Computed values

crystal & space group & theory & polarization extinction ratio (PER) of the wire grid at 193 nm [dB] & optical transmission through the wire-grid polarizer (WGP) at 193 nm [%] \\
\hline
Fe$_4$Pd$_5$ & No. 139 & Meep, on r²SCAN & 10.6 & 24 \\
LuPdP & No. 62 & Meep, on r²SCAN+rVV10 & 27.6 & 28 \\
Ag$_2$MgTe$_2$ & No. 166 & Meep, on r²SCAN with the gap of HSE06 & 21.2 & 32 \\